Computed values

crystal; theory; band offset VBM(WO3) − VBM(La2Sn2O7) [eV]; band offset CBM(WO3) − CBM(La2Sn2O7) [eV]
P4/nmm WO3(001) on Fd-3m La2Sn2O7(100); r²SCAN+rVV10 with HSE06 band edges; 0.39; -2.39